Calculated properties

At the r2SCAN+rVV10 with HSE06 band edges level, a F-on-Se substitution (F_Se) in BaB2Se4 (space group #9) (under growth conditions most conducive to the defect, on the 4a site at (0.1, 0.22, 0.53)) (remark: further charges may be stable) shows a defect formation energy of the +1 charge state for E_F at the valence band edge of 0.15 eV and a defect formation energy of the -1 charge state for E_F at the valence band edge of 5.03 eV.
According to r2SCAN with HSE06 band edges, a Cl-on-O substitution (Cl_O) in GeTa2O6 (space group #9) (under growth conditions most conducive to the defect, on the 4a site at (0.42, 0.42, 0.08)) has a defect formation energy of the 0 charge state for E_F at the valence band edge of 2.71 eV and a defect formation energy of the -1 charge state for E_F at the valence band edge of 5.53 eV.
According to r2SCAN with HSE06 band edges, a Li-on-Zn substitution (Li_Zn) in ZnMg3O4 (space group #221) (growth conditions most conducive to defect formation) (remark: further charges may be stable) has a defect formation energy of the -1 charge state for E_F at the valence band edge of 1.22 eV.
At the r2SCAN+rVV10 with HSE06 band edges level, a Li-on-Hg substitution (Li_Hg) in Sn2HgMgP4 (space group #82) (growth conditions most conducive to defect formation) shows a defect formation energy of the 0 charge state for E_F at the valence band edge of 0.98 eV and a defect formation energy of the -1 charge state for E_F at the valence band edge of 1.01 eV.